DFT results

With DFT (r2SCAN), we obtain for tetragonal Cr1 H8 Mg2 (space group I4̄2m, #121) a density of 2.19 g/cc, a ΔE vs. competing phases of 10 meV/atom and a cohesive energy (E_coh) of 2.47 eV/atom.
Calculations on Hg2InAlCl4 (space group Cm) with DFT (PBEsol) yield a lowest Γ-point phonon frequency excluding acoustic modes (imaginary reported as negative) of 13.96 cm^-1.
Calculations on Al at the Zn position in orthorhombic S3 Sr2 Zn1 (space group Pnma, #62) (at the defect's most favorable μ limit) with r2SCAN with HSE06 band edges (remark: further charges may be stable) yield a formation energy in the +1 charge state with the Fermi level at the valence band maximum of -2.05 eV.
Calculations on rhombohedral Ag4 Br5 Cu1 (space group R3m, #160) with MS2 yield a calculated E_g of 0.57 eV.
Calculations on ScZrP (space group Pnma) with DFT (r2SCAN) yield a scandium site moment of 0.07 μ_B.
Calculations on monoclinic Cd1 Cu2 S3 Se1 Si1 (space group Cm, #8) with hybrid DFT (HSE06) yield a calculated smallest direct band-gap energy E_g,dir of 2.09 eV.
With strained cells' stresses (r2SCAN+rVV10), we obtain for Sb2Te3 (space group C2/m) (temperature: 600, carriers: electrons, doping: 19) a P-wave modulus (AMSET input) of 49 GPa.
With r2SCAN+rVV10, we obtain for orthorhombic C₈H₁₀Li₄O₁₃ (space group C222₁, #20) a bulk modulus of 34 GPa.